When Ag9Au2Zn (P4/mmm) is calculated with r²SCAN, the mean Bader basin volume (Ag) is 16.8 Å³, the mean Bader basin volume (Au) is 19.9 Å³ and the mean Bader basin volume (Zn) is 13.8 Å³.
When FeRh5Pt2 (I4/mmm) is calculated with r²SCAN, the mean Bader basin volume (Fe) is 9.8 Å³, the mean Bader basin volume (Rh) is 14.2 Å³ and the mean Bader basin volume (Pt) is 15.6 Å³.
We ran r²SCAN on Ni3Al (P63/mmc) and found that its mean Bader basin volume (Ni) is 13.0 Å³ and its mean Bader basin volume (Al) is 5.1 Å³.
We ran r²SCAN on Pt2NbGe (Pmma) and found that its mean Bader basin volume (Pt) is 19.3 Å³, its mean Bader basin volume (Nb) is 12.4 Å³ and its mean Bader basin volume (Ge) is 15.3 Å³.
We ran r²SCAN+U on LiSm2FeO6 (R-3) and found that its mean Bader basin volume (Li) is 2.6 Å³, its mean Bader basin volume (Sm) is 14.6 Å³, its mean Bader basin volume (Fe) is 5.9 Å³ and its mean Bader basin volume (O) is 11.5 Å³.
We ran r²SCAN on PtAg2Zn5 (I4/mmm) and found that its mean Bader basin volume (Pt) is 20.6 Å³, its mean Bader basin volume (Ag) is 17.3 Å³ and its mean Bader basin volume (Zn) is 12.6 Å³.
When WNiPt2 (Pmmm) is calculated with r²SCAN, the mean Bader basin volume (W) is 12.9 Å³, the mean Bader basin volume (Ni) is 10.7 Å³ and the mean Bader basin volume (Pt) is 16.5 Å³.
When Ba5(BO3)3Cl (C222_1) is calculated with r²SCAN, the mean Bader basin volume (Ba) is 24.5 Å³, the mean Bader basin volume (B) is 1.8 Å³, the mean Bader basin volume (O) is 16.7 Å³ and the mean Bader basin volume (Cl) is 30.5 Å³.
We ran r²SCAN on HfCoB3 (Cmcm) and found that its mean Bader basin volume (Hf) is 10.7 Å³, its mean Bader basin volume (Co) is 10.1 Å³ and its mean Bader basin volume (B) is 8.2 Å³.
We ran r²SCAN on ScZr6Rh2 (C2/m) and found that its mean Bader basin volume (Sc) is 12.4 Å³, its mean Bader basin volume (Zr) is 19.9 Å³ and its mean Bader basin volume (Rh) is 26.9 Å³.
When silver indium molybdate (P-3m1) is calculated with r²SCAN, the mean Bader basin volume (Ag) is 18.9 Å³, the mean Bader basin volume (In) is 11.4 Å³, the mean Bader basin volume (Mo) is 11.1 Å³ and the mean Bader basin volume (O) is 16.9 Å³.
We ran r²SCAN on tau-Hf3Ni20B6 and found that its mean Bader basin volume (Hf) is 11.8 Å³, its mean Bader basin volume (Ni) is 10.8 Å³ and its mean Bader basin volume (B) is 7.5 Å³.
We ran r²SCAN on RbP4N7 (Pnma) and found that its mean Bader basin volume (Rb) is 23.0 Å³, its mean Bader basin volume (P) is 3.4 Å³ and its mean Bader basin volume (N) is 15.3 Å³.
We ran r²SCAN on La2CuAu (P2_1/m) and found that its mean Bader basin volume (La) is 25.0 Å³, its mean Bader basin volume (Cu) is 24.3 Å³ and its mean Bader basin volume (Au) is 31.9 Å³.
We ran r²SCAN on NiRh3Ir (P-1) and found that its mean Bader basin volume (Ni) is 10.4 Å³, its mean Bader basin volume (Rh) is 13.6 Å³ and its mean Bader basin volume (Ir) is 15.2 Å³.
We ran r²SCAN+rVV10 on C4H10N2O (P2_1/c) and found that its mean Bader basin volume (C) is 7.3 Å³, its mean Bader basin volume (H) is 5.3 Å³, its mean Bader basin volume (O) is 15.8 Å³ and its mean Bader basin volume (N) is 15.2 Å³.
When Y5GaAl2 (I4/mcm) is calculated with r²SCAN, the mean Bader basin volume (Y) is 20.5 Å³, the mean Bader basin volume (Ga) is 42.1 Å³ and the mean Bader basin volume (Al) is 34.5 Å³.
When TbAl2Si2 (P-3m1) is calculated with r²SCAN, the mean Bader basin volume (Tb) is 17.9 Å³, the mean Bader basin volume (Al) is 8.2 Å³ and the mean Bader basin volume (Si) is 32.9 Å³.
When Zr2Ir5Al (Pbam) is calculated with r²SCAN, the mean Bader basin volume (Zr) is 11.1 Å³, the mean Bader basin volume (Ir) is 19.4 Å³ and the mean Bader basin volume (Al) is 5.5 Å³.
We ran r²SCAN on Mg3Zr5 (Cmmm) and found that its mean Bader basin volume (Mg) is 8.4 Å³ and its mean Bader basin volume (Zr) is 30.8 Å³.
We ran r²SCAN+rVV10 on NaZn(OH)3·3H2O (P-1) and found that its mean Bader basin volume (Na) is 7.9 Å³, its mean Bader basin volume (Zn) is 11.3 Å³, its mean Bader basin volume (O) is 17.4 Å³ and its mean Bader basin volume (H) is 2.0 Å³.
We ran r²SCAN on Sr2PdHfO6 (P2_1/c) and found that its mean Bader basin volume (Sr) is 15.9 Å³, its mean Bader basin volume (Pd) is 10.5 Å³, its mean Bader basin volume (Hf) is 9.6 Å³ and its mean Bader basin volume (O) is 12.7 Å³.
We ran r²SCAN on magnesium hydrogen selenite (P2_1/c) and found that its mean Bader basin volume (Mg) is 4.7 Å³, its mean Bader basin volume (H) is 1.5 Å³, its mean Bader basin volume (Se) is 15.5 Å³ and its mean Bader basin volume (O) is 15.7 Å³.
We ran r²SCAN on NaCaY(SO4)3 (R3c) and found that its mean Bader basin volume (Na) is 10.2 Å³, its mean Bader basin volume (Ca) is 11.8 Å³, its mean Bader basin volume (Y) is 12.9 Å³, its mean Bader basin volume (S) is 3.5 Å³ and its mean Bader basin volume (O) is 17.9 Å³.